| compound | space group | theory | result |
|---|---|---|---|
| ilmenite-type NiMnO3 | #148 | SevenNet-0 (machine-learned potential) | cell volume (hexagonal axes, Z = 6) 298.0 Å³; volume per atom 9.934 Å³ |
| monoclinic Nb2PtS6 | #12 | rev-vdW-DF2 | cell volume (Z = 2) 347.2 Å³ |
| trigonal ZnCd2SeTe2 | #156 | Stillinger-Weber (force field) | cell volume (Z = 1) 179.5 Å³ |
| rhombohedral Ti2Ag3S6 | #148 | r2SCAN+rVV10 | cell volume (hexagonal axes, 33 atoms) 674.9 Å³ |
| tetragonal BiIn4Sb3 | #107 | r2SCAN | cell volume (16 atoms) 487.5 Å³ |
| FeNi3AgAl3 | P4mm | LDA | cell volume 93.71 Å³; number of atoms in the cell 8 |
| In2GaSb2Bi | Cm | PBE | cell volume (12 atoms) 424.8 Å³ |
| monoclinic sodium aluminum molybdate | #15 | r2SCAN+rVV10 | cell volume 650.9 Å³; number of atoms in the cell 48; volume per atom 13.56 Å³ |
| orthorhombic Sn2IF3 | #63 | r2SCAN+rVV10 | cell volume (Z = 4) 528.2 Å³; volume per atom 22.01 Å³ |
| VS2H | R3m | rev-vdW-DF2 | cell volume (hexagonal axes, 12 atoms) 157.0 Å³ |
| tetragonal Cu4Pt2Ba | #139 | mBEEF | cell volume (14 atoms) 223.4 Å³; volume per atom 15.96 Å³ |
| trigonal SnInSb | #156 | HSEsol+SOC | cell volume 84.59 Å³; number of atoms in the cell 3 |
| LiVOF3 | P-1 | r2SCAN+U+rVV10 | cell volume 225.2 Å³; number of formula units Z 3 |
| ICl | P21/c | MACE-MPA-0 (a learned potential that was trained on PBE), at its own relaxed structure and not DFT's | cell volume 711.0 Å³; number of atoms in the cell 16 |
| Nb5Mn | Cmmm | HSE06 | cell volume 199.6 Å³; number of formula units Z 2 |
| tetragonal silver hexafluorotantalate | #132 | SG4 | cell volume 241.9 Å³; number of atoms in the cell 16 |
| orthorhombic LaOSe | #64 | HSE06 | cell volume 499.9 Å³; number of formula units Z 8; volume per atom 20.83 Å³ |
| tetragonal Ga5CuY | #123 | PET-OMat-S (machine-learned potential) | cell volume 129.4 Å³; number of formula units Z 1; volume per atom 18.49 Å³ |
| tetragonal Cs2SeCl4Br2 | #139 | r2SCAN | cell volume (18 atoms) 590.4 Å³ |
| trigonal Al5InPSb5 | #156 | r2SCAN-L | cell volume 343.8 Å³; number of formula units Z 1 |
| orthorhombic YF3 | Pnma | r2SCAN+rVV10 | cell volume 189.3 Å³; number of atoms in the cell 16 |
| B2 YZn | Pm-3m | LDA | cell volume 41.90 Å³; number of atoms in the cell 2 |
| tetragonal TaSiC2 | #115 | RPBE | cell volume (Z = 1) 51.00 Å³ |
| YNiAuSi2 | I-4m2 | r2SCAN | cell volume (Z = 2) 165.1 Å³; volume per atom 16.51 Å³ |